Computed values

We ran PBE+D2 on a wurtzite cadmium oxide(10-10) slab in P6_3mc (15.5 Å thick layer) (remark: doubtful: it includes the strain energy of another functional's geometry) and found that its surface energy is 1.19 J/m2. Experiment gives CdO (Fm-3m) a mean surface energy of 0.5 J/m² (rough surface enthalpy from heat of dissolution of powder, heat of solution calorimetry).

We ran DFT (LDA) on a HfWC(11-20) slab in P3m1 (7.8 Å thick layer) (remark: doubtful: it includes the strain energy of another functional's geometry) and found that its surface energy is 3.33 J/m2.

When a Hf3ZrCN(010) slab in Amm2 (3.8 Å thick layer) is calculated with DFT-PBE (remark: doubtful: it includes the strain energy of another functional's geometry), the surface energy is 2.21 J/m2.

When a NaSbTe2(11-20) slab in P3m1 (10.4 Å thick layer) is calculated with PET-OMAD-S (machine-learned potential) (remark: doubtful: the cells may differ in a second way, such as a distortion that only some of them made, so their differences needn't come from the stated change), the surface energy is 0.08 J/m2.

We ran SevenNet-l3i5 (machine-learned potential) on a SnGeTe2(11-20) slab in R3m (4.3 Å thick layer) and found that its surface energy is 0.16 J/m2.

We ran DFT-PBEsol on the (001) surface of theta-Al2O3 in C2/m (21.9 Å film) and found that its surface energy is 1.67 J/m2. In experiments on Al2O3 (phase not stated), the mean surface energy is 0.905 J/m² (polycrystal).

We ran DFT-PBEsol on a PdAg3(11-20) slab in P-6m2 (8.5 Å thick layer) and found that its surface energy is 1.38 J/m2.

We ran DFT-r2SCAN on the (0001) surface of MoB2P4 in P63mc (remark: may be polar) and found that its surface energy is 1.95 J/m2.

We ran r²SCAN+rVV10 on the (10-11) surface of Li2TiCl6 in P-31m and found that its surface energy is 0.22 J/m2.

When the (001) surface of Yb2Th8Co5Ni3 in Pmm2 (no spin) is calculated with r²SCAN+rVV10, the surface energy is 1.22 J/m2.

When a CuTcO4(213) slab in I-4 is calculated with r²SCAN+rVV10, the surface energy is 0.37 J/m2.

We ran DFT-PBE on a GeC5Si2(010) slab in Cm (4.5 Å thick layer) and found that its surface energy is 2.20 J/m2.